DFT results

Task: estimate the r²SCAN+rVV10 result for Mn5Si3-type Cr5Si3.
Answer: magnetic moment 2.66 μB per formula unit

Task: estimate the PBEsol+SOC result for InAg2Ce Heusler compound (remark: other calculations of this phase find no net moment).
Answer: magnetic moment 0.62 μB per formula unit

Q: What does r²SCAN give for orthorhombic CoSmGe2 (Cmcm, orthorhombic) (remark: 4f moments left out)?
A: The magnetic moment is 0.00 μB per formula unit.

Q: What does r²SCAN+rVV10 give for cubic RbI2Br (P213, cubic)?
A: The magnetic moment is 0.00 μB per formula unit.